First-principles data

According to r2SCAN+SOC, Po1 Tb1 in #225 (remark: other calculations of this phase find no net moment) has a net magnetic moment per formula unit of 5.74 μB.
According to r2SCAN+rVV10, W7Tc8 in Fm-3m has a total magnetic moment of 0.00 μB/formula unit.
According to TPSS, Ag1 Mn1 O2 in #12 (remark: not the ground state) has a magnetic moment per formula unit of 3.99 μB.
At the DFT (LDA) level, O9 V4 in #62 shows a magnetic moment per formula unit of 1.63 μB.